First-principles data

Q: What does r2SCAN+rVV10 give for Rb₂K₂I (#123)?
A: The density is 1.84 g/cm³, the energy above competing phases is 18 meV/atom, the cohesive energy is 1.66 eV/atom and the states at Fermi level is 0.48 per eV per atom.

Q: What does PBE give for LaCuOTe (P4/nmm)?
A: The density is 6.94 g/cm³, the energy above competing phases is 11 meV/atom and the cohesive energy is 5.20 eV/atom.

Task: estimate the r2SCAN result for Ca₃PbS (#221).
Answer: density 3.97 g/cm³, energy above competing phases 142 meV/atom and cohesive energy 3.68 eV/atom

Q: What does r2SCAN give for Zr₃Si (#62)?
A: The density is 5.99 g/cm³, the energy above competing phases is 69 meV/atom, the cohesive energy is 5.99 eV/atom and the states at Fermi level is 0.83 per eV per atom.